Computed values

| formula | space group | functional | RPA bulk modulus [GPa] |
|---|---|---|---|
| SrTeS3 | Pna2_1, no. 33 | the RPA on the bulk modulus (on r2SCAN's orbitals) | 31 |